When an a-SiO2/largely crystalline HfO2 stack with a dipole layer of 75% Ta/25% Gd oxide is calculated with DFT (r2SCAN) (remark: a learned potential made the glass), the Vt shift is -0.200 V, the thickness added by the inserted layer is 3.155 angstrom and the energy per cation relative to the crystalline oxide is 0.027 eV. We ran r2SCAN+rVV10 on amorphous Si-Ti-Al-O (cation ratio Si:Ti:Al = 64:25:11) (remark: a learned potential made the glass) and found that its harmonic phonon specific heat at 100 K is 0.264 J/g·K, its harmonic phonon specific heat at 150 K is 0.412 J/g·K, its harmonic phonon specific heat at 200 K is 0.534 J/g·K, its harmonic phonon specific heat at 250 K is 0.636 J/g·K, its harmonic phonon specific heat at 300 K is 0.719 J/g·K and its harmonic phonon specific heat at 400 K is 0.844 J/g·K.